Simulation summary

- clinopyroxene calcium magnesium disilicate: rigid-ion Morse (force field) volume of the unit cell (40 atoms) 451.0 Å³
- Ta3Al (Pm-3n): DFT-PBEsol unit cell volume (8 atoms) 136.5 Å³
- monoclinic MgZnSn2O6 (Cm): PET-OMat-S (machine-learned potential) unit cell volume (20 atoms) 288.5 Å³, volume per atom 14.42 Å³
- tetragonal CsBa2Cr2H11 (I4/mmm): DFT (r2SCAN) unit cell volume (Z = 2) 501.8 Å³
- tetragonal Ti2Bi (I4/mmm): DFT-PBEsol unit-cell volume 236.6 Å³, number of atoms in the cell 12, volume per atom 19.72 Å³
- hexagonal LuTeF (P6_3/mmc): r2SCAN+rVV10 unit cell volume 274.6 Å³, number of formula units Z 4, volume per atom 22.88 Å³
- tetragonal SrAu2Sn2 (P4/nmm): DFT (r2SCAN) unit cell volume (Z = 2) 251.8 Å³
- monoclinic Pt2AsP3 (P2_1): DFT-PBEsol conventional cell volume 191.8 Å³, number of formula units Z 2, volume per atom 15.98 Å³
- rhombohedral strontium zirconium trioxide (R-3c): PET-OMat-S (machine-learned potential) unit cell volume (hexagonal axes) 426.5 Å³, number of formula units Z 6
- tetragonal NaCuH2O2 (P-4m2): DFT-PBE volume of the unit cell 61.76 Å³, number of atoms in the cell 6
- orthorhombic CsAsO3 (Pbcm): DFT-PBE unit cell volume (Z = 4) 488.4 Å³
- trigonal GaAlN2 (P3m1): DFT (r2SCAN) volume of the conventional unit cell 43.60 Å³, number of formula units Z 1
- orthorhombic iridium(IV) selenide (Pnma): vdW-DF-cx volume of the unit cell (24 atoms) 470.9 Å³
- RbAgO (P4/nmm): MACE-MPA-0 (machine-learned potential) unit-cell volume (6 atoms) 202.6 Å³, volume per atom 33.76 Å³
- monoclinic Pa3Cu2Si4 (C2/m): DFT (r2SCAN) cell volume 331.9 Å³, number of atoms in the cell 18
- Sc2CoAu (P4/mmm): DFT (r2SCAN) unit cell volume 70.08 Å³, number of atoms in the cell 4
- cubic Ba2OsCdC6 (Fm-3m): DFT-PBEsol cell volume V 637.5 Å³, number of formula units Z 4
- rhombohedral K3Na3MgBr8 (R-3m): r2SCAN+rVV10 unit cell volume (hexagonal axes) 1395 Å³, number of atoms in the cell 45, volume per atom 31.01 Å³
- Ba3Pd(PF6)8 (Amm2): HSE06+D3 cell volume V (120 atoms) 1847 Å³
- monoclinic LaAsO3 (P2_1/m): PET-OMat-S (machine-learned potential) unit cell volume 144.8 Å³, number of formula units Z 2, volume per atom 14.48 Å³
- rhombohedral ZnSn(BO3)2 (R-3): DFT (r2SCAN) unit cell volume (hexagonal axes) 288.9 Å³, number of atoms in the cell 30, volume per atom 9.630 Å³
- tetragonal HfV2H4 (I4_1/a): DFT (r2SCAN) conventional cell volume 226.3 Å³, number of formula units Z 4
- HfNi5 (F-43m): DFT (r2SCAN) conventional cell volume 289.0 Å³, number of atoms in the cell 24
- monoclinic potassium triborate (P2_1/c): BLYP unit-cell volume (Z = 12) 1404 Å³, volume per atom 13.00 Å³
- monoclinic ZrNb3C2N2 (Pm): MACE-MPA-0 (machine-learned potential) cell volume V (8 atoms) 93.53 Å³
- GaInBN3 (P3m1): DFT-PBE unit cell volume 134.0 Å³, number of atoms in the cell 12
- rhombohedral Ti3Al25 (R-3m): DFT (r2SCAN) unit cell volume (hexagonal axes) 1327 Å³, number of formula units Z 3
- monoclinic Fe3PtNi2 (C2/m): MACE-MPA-0 (machine-learned potential) unit cell volume (Z = 2) 148.1 Å³
- rock-salt yttrium monobismuthide (Fm-3m): DFT (r2SCAN) cell volume (Z = 4) 252.7 Å³, volume per atom 31.59 Å³
- monoclinic ZrGeSi2O8 (C2): DFT (r2SCAN) unit-cell volume 391.0 Å³, number of atoms in the cell 24
- β-elemental tin: r2SCAN+D3(BJ)-ATM unit cell volume 108.5 Å³, number of atoms in the cell 4
- trigonal dicopper selenide (P-3m1): DFT-PBEsol unit cell volume 45.30 Å³, number of formula units Z 1